Simulation summary

Q: What does HSE06 hybrid DFT give for Cd3Be2STe4 (Cm)?
A: The CBM effective mass is 0.17 m_e.

Task: estimate the r2SCAN+rVV10 result for KRe$_{2}$O$_{4}$F$_{7}$ (P2/c, no. 13).
Answer: CBM effective mass 6.20 m_e

Task: estimate the LAK result for AuCuAl$_{2}$O$_{4}$ (P$\bar{6}$m2, no. 187).
Answer: CBM effective mass 0.75 m_e

Q: What does DFT-LDA give for Be$_{2}$CuAlTe$_{4}$ (I$\bar{4}$2m, no. 121)?
A: The CBM effective mass is 0.38 m_e.

Task: estimate the rVV10 result for C$_{7}$H$_{5}$P (Pc, no. 7) (+1% uniaxial strain along [010]).
Answer: CBM effective mass 2.10 m_e

Q: What does rVV10 give for C$_{7}$H$_{6}$N$_{4}$Te$_{3}$ (P$\bar{1}$, no. 2)?
A: The CBM effective mass is 0.99 m_e.

Task: estimate the r2SCAN meta-GGA result for RbNa$_{5}$H$_{6}$ (P$\bar{6}$2m, no. 189).
Answer: CBM effective mass 0.59 m_e

Task: estimate the r2SCAN meta-GGA result for ZrNb$_{3}$O$_{6}$ (R$\bar{3}$, no. 148).
Answer: CBM effective mass 4.30 m_e

Task: estimate the r2SCAN meta-GGA result for orthorhombic H2 Se1 Th1 (No. 59).
Answer: CBM effective mass 0.68 m_e

Q: What does HSE06 hybrid DFT give for CaPdO$_{3}$ (P6$_{3}$mc, no. 186) (on the lattice of CaNiO3)?
A: The CBM effective mass is 1.26 m_e.

Task: estimate the r2SCAN meta-GGA result for Ca$_{2}$AgFeO$_{3}$Se (P4/nmm, no. 129).
Answer: CBM effective mass 12.00 m_e